Computed values

At the r2SCAN with HSE06 band edges level, La substituting for Ca in dolomite (calcium magnesium carbonate) (in the growth that favours it most) shows an energy of formation for net charge +1 with the electron chemical potential at the VBM of -2.90 eV, an energy of formation for net charge 0 with the electron chemical potential at the VBM of 2.66 eV and an energy of formation for net charge -1 with the electron chemical potential at the VBM of 8.27 eV. According to r2SCAN, tetragonal Au2 La1 Si2 (space group I4/mmm) has a square root of the per-axis mean-square displacement (MSD) of La at 298 K of 0.078 Å, a square root of the per-axis mean-square displacement (MSD) of Au at 298 K of 0.101 Å and a square root of the per-axis mean-square displacement (MSD) of Si at 298 K of 0.085 Å. At the r2SCAN+rVV10 with HSE06 band edges level, a missing vanadium atom in monoclinic vanadium(V) oxide (space group C2/m) (in equilibrium with the phases into which the crystal would decompose) (remark: further charges may be stable) shows an energy of formation for net charge +1 with the electron chemical potential at the VBM of 4.37 eV, an energy of formation for net charge 0 with the electron chemical potential at the VBM of 5.51 eV, an energy of formation for net charge -1 with the electron chemical potential at the VBM of 6.62 eV, an energy of formation for net charge -2 with the electron chemical potential at the VBM of 9.14 eV, an energy of formation for net charge -3 with the electron chemical potential at the VBM of 12.33 eV and an energy of formation for net charge -4 with the electron chemical potential at the VBM of 15.83 eV. According to r2SCAN, Rh4SnSi3 (space group Pm) has a n(Rh 4d) per atom summed over filled states of 8.4, an EF-referenced center of mass of the occupied Rh 4d partial DOS of -2.95 eV, a n(Sn 5s) per atom summed over filled states of 1.3, an EF-referenced center of mass of the occupied Sn 5s partial DOS of -7.91 eV, a n(Sn 5p) per atom summed over filled states of 2.5 and an EF-referenced center of mass of the occupied Sn 5p partial DOS of -3.84 eV.